ordered MoGe0.2Si0.8 in P4/mmm, No. 123 was studied in PET-MAD-S 1.6 (machine-learned potential), where its wavenumber of the lowest-lying optical phonon at the Brillouin zone centre (negative if imaginary) equals 78.88 cm^-1.
Ba1 F1 Ga1 O4 Sr2 in I4/mcm, No. 140 (temperature: 600 K) was studied in r2SCAN, where its median mean free path of heat-carrying phonons equals 7.1 nm, its v_median of heat-carrying phonons equals 2.7 km s⁻¹ and its median phonon scattering time for heat-carrying modes equals 2.6 ps.
Within r2SCAN, Ag3 Sb1 Te3 in R-3, No. 148 (temperature: 300, carriers: holes, doping: 19) is found to have an AMSET input high-frequency relative permittivity of 24.2.
Al1 B2 Ga2 N5 in R3m, No. 160 was studied in PET-OMat-S (machine-learned potential), where its isotropic shear modulus μ (Hill approximation) equals 100.8 GPa, its E_VRH equals 262.1 GPa, its elastic tensor component C11 equals 320.1 GPa, its elastic tensor component C12 equals 197.6 GPa, its elastic tensor component C13 equals 92.01 GPa and its elastic tensor component C33 equals 583.5 GPa.
Ba1 F1 Se1 in C2/m, No. 12 was studied in r2SCAN+rVV10, where its electron effective mass for density of states calculations equals 3.5 mₑ, its NC (300 K) equals 1.6e+20 per cm³, its energy offset of the second conduction band from the first equals 1.98 eV, its hole effective mass equals 2.6 mₑ, its valence band DOS mass equals 6.7 mₑ and its effective valence band density of states (300 K) equals 4.4e+20 per cm³.
C4 Nb1 Sc1 Zr2 in P2/m, No. 10 was studied in HSE06, where its computed bandgap energy equals 0.00 eV.
Within r2SCAN, Ag4 As2 Sr1 in R-3m, No. 166 is found to have an absorption cross section per unit volume of a small sphere in water from 400 to 700 nm of 13 μm²/μm³ and an absorption cross section per unit volume of a small sphere in water from 700 to 1350 nm of 2.1 μm²/μm³.
Within HSE06, Mn1 S2 Sn1 in R-3m, No. 166 is found to have a computed bandgap energy of 0.00 eV.
Ba3 Ir2 Mg2 O12 Sr1 in Pn-3m, No. 224 was studied in r2SCAN, by a search for non-collinear orders, where its total magnetic moment allowing for noncollinear order equals 0.00 μB per formula unit.
Sc3InN (100) on CaAgAs (10-10) was studied in r2SCAN+rVV10 (remark: this method failed a lab check: work of separation), where its interfacial work of separation equals 2.38 J m⁻².
Within r2SCAN, SnAu2SbBi2 in Cm (at 1 GPa) is found to have a near-Fermi-level density of states (DOS, window half-width ≈ 0.2 eV) of 0.300 states/eV per atom.
Within a dielectric-dependent hybrid with spin–orbit coupling, the KxAg1−xTaO3 (x = 0.5)–BiScO3 heterointerface, (001) orientation, at the in-plane lattice constant of GdScO3 is found to have a valence band offset (K0.5Ag0.5TaO3 relative to BiScO3) of -0.480 eV, a computed band gap Eg of K0.5Ag0.5TaO3 of 3.583 eV and a computed band gap Eg of BiScO3 of 3.573 eV.
Within r2SCAN, Al2 Ni1 Rh4 Zn1 in P4/mmm, No. 123 is found to have a site-projected magnetic moment of Ni of 1.18 Bohr magnetons and a site-projected magnetic moment of Rh of 0.32 Bohr magnetons.
Within r2SCAN+rVV10, C5H11NO5 in Cc, No. 9 is found to have an electron mass in a direction 12° away from the perpendicular to the b–c plane of 5.1 mₑ, an electron effective mass along a direction 12° from [001] of 8.5 mₑ and an electron effective mass along the b axis of 12 mₑ.
Be1 Cd3 S4 in I-42m, No. 121 (keeping the BeCd3Se4 lattice) was studied in PBEsol+D3(BJ)+SOC, where its computed bandgap energy equals 1.14 eV.
Cu2 In4 La3 in C2/m, No. 12 was studied in r2SCAN, where its calculated density equals 7.13 g/cc.
Within r2SCAN shifted to the HSE06 gap, ErScS3 in Pnma is found to have a refractive index n (λ → ∞) of 2.60, an ion-clamped dielectric constant of 6.74, an index of refraction n for 589 nm light of 2.78, a double refraction at long wavelengths of 0.065, a birefringence at a wavelength of 589 nm of 0.082 and an Abbe number Vd of 10.
A neutral Sn vacancy in La2FeSnO6 in R-3 (40-atom cell) was studied in r2SCAN+rVV10 (remark: not the ground state), where its M_tot per cell equals 20 Bohr magnetons and its maximum local spin moment equals 4.093 Bohr magnetons.
Within r2SCAN+rVV10 shifted to the HSE06 gap, Br6 Na3 Sc1 in P-31c, No. 163 is found to have a direct absorption onset at α = 1 μm⁻¹ of 4.82 eV, a computed absorption onset energy minus bandgap of 0.01 eV, a direct absorption onset at α = 10 μm⁻¹ of 4.90 eV, a 589 nm absorption coefficient due to k-conserving transitions of 0.00 per μm and a theoretical maximum power conversion efficiency of a 0.5 μm thick solar cell from direct absorption of 0.0 %.
B4 Fe4 Hf1 in P42/nmc, No. 137 was studied in r2SCAN, where its electron occupation of the 5d subshell per hafnium atom equals 2.8, its occupied Hf 5d band centre relative to EF equals -3.23 eV, its electron occupation of the 3d subshell per iron atom equals 6.9, its occupied Fe 3d band centre relative to EF equals -2.16 eV, its electron occupation of the 2p subshell per boron atom equals 2.6 and its occupied B 2p band centre relative to EF equals -4.54 eV.
Ba2 O6 Rh1 Sr1 in C2/m, No. 12 was studied in r2SCAN shifted to the HSE06 gap, where its computed absorption onset energy minus bandgap equals 0.29 eV, its direct absorption onset at α = 10 μm⁻¹ equals 1.88 eV, its 589 nm absorption coefficient due to k-conserving transitions equals 34 per μm and its theoretical maximum power conversion efficiency of a 0.5 μm thick solar cell from direct absorption equals 23.9 %.
Within r2SCAN+rVV10, Ba1 Se3 Te1 in Pnma, No. 62 is found to have a C11 of 39.9 GPa, a C12 of 12.0 GPa, a C13 of 22.3 GPa, a C22 of 67.1 GPa, a C23 of 19.8 GPa and a C33 of 49.7 GPa.
Within r2SCAN, Mn1 P4 in Cc, No. 9 (temperature: 600 K) is found to have a lattice thermal conductivity along the a axis of 22 W/m-K, a b-direction phonon thermal conductivity kph of 19 W/m-K and a κL along c of 17 W/m-K.
Within r2SCAN shifted to the HSE06 gap, K3 Np1 O9 U2 in P-3m1, No. 164 is found to have a direct absorption onset at α = 1 μm⁻¹ of 4.05 eV, a computed absorption onset energy minus bandgap of 0.95 eV, a direct absorption onset at α = 10 μm⁻¹ of 5.36 eV, a 589 nm absorption coefficient due to k-conserving transitions of 0.00 per μm and a theoretical maximum power conversion efficiency of a 0.5 μm thick solar cell from direct absorption of 0.2 %.
Ag2 Cr2 S6 Ti1 in P-31m, No. 162 was studied in r2SCAN, where its mean combined spin moment of each Cr atom and the polarization it induces equals 3 Bohr magnetons.
Within r2SCAN, Al2SSe2 in Imm2 is found to have a formation energy per atom of -1.08 eV/atom.
amorphous B51Mg26Si13Ca10 oxide was studied in r2SCAN+rVV10 (remark: a learned potential made the glass), where its mass density (ρ) equals 2.53 g/cc.
Within r2SCAN with HSE06 band edges, a N substitutional on O in β-Ba2TiO4 (4e (0.28, 0.01, 0.57), under optimal growth conditions for forming this defect) (remark: further charges may be stable) is found to have a formation energy at the VBM for charge state +3 of -3.19 eV, a formation energy at the VBM for charge state +2 of -1.93 eV, a formation energy at the VBM for charge state 0 of 1.92 eV and a formation energy at the VBM for charge state -1 of 4.46 eV.
Ba6 S3 Se2 Te1 in C2/m, No. 12 (temperature: 600 K) was studied in r2SCAN+rVV10, where its lattice thermal conductivity along the a axis within a single 100 nm grain equals 1.2 W/m-K, its single-grain lattice thermal conductivity κl (b axis, 100 nm grain) equals 1.3 W/m-K and its κL along c in a single 100 nm grain equals 1.3 W/m-K.
Within phonons alone in r2SCAN, at 300 K, LaSc2O4 in Cmcm is found to have an electron mean free path λ (300 K) of 5.6 nm.
A Na substitutional on Ba in Ba2 Ge1 in Pnma, No. 62 (Wyckoff 4c, x = 0.15, y = 0.25, z = 0.58, in the chemical potential limit that most favors the defect) was studied in r2SCAN with HSE06 band edges, where its formation energy at the VBM for charge state 0 equals 0.41 eV and its formation energy at the VBM for charge state -1 equals 0.42 eV.
Within HISS, Sr2AuBiO6 in C2/m (+0.8% biaxial strain in the (010) plane) is found to have a computed bandgap energy of 3.64 eV.